compound; symmetry; functional; remark; result
cubic MgAg(100) on cubic TaN(100), lattice match 2; -; r²SCAN+rVV10; -; "interfacial work of separation 1.54 J/m²; smallest cross-interface atomic separation 2.46 Å; junction contact potential 1.15 eV"
CdBr2/GaS vdW heterojunction; -; r²SCAN+rVV10 with HSE06 band edges; this method failed a lab check: barrier for holes; valence band offset of GaS with respect to CdBr2 1.09 eV
CsK3Au2Bi2; Pm; DFT (LDA); -; volume per atom 33.9 Å³ per atom
Mo3Si/Si(001), with interfacial Li; -; r²SCAN with HSE06 band edges; this method failed its lab check; "electron injection barrier 0.51 eV; hole injection barrier 0.61 eV"
Zr2Co2FeNi; C2/m, monoclinic; EAM (force field); -; frequency of the lowest Γ-point optical mode (negative values denote imaginary frequencies) 111.0 cm⁻¹
MnSbS2Cl; Pnma, orthorhombic; r²SCAN+rVV10 shifted to the HSE06 gap; -; "index of refraction for a-polarized light (589 nm) 2.86; index of refraction for b-polarized light (589 nm) 3.24; refractive index nc at 589 nm 3.03"
CaRuRhAs2; I-4m2, tetragonal; DFT (r2SCAN); -; volume per atom 18.6 Å³ per atom
Pr2Ni2In; P4/mbm; DFT (r2SCAN); -; ρ(300 K) 49.0 μΩ cm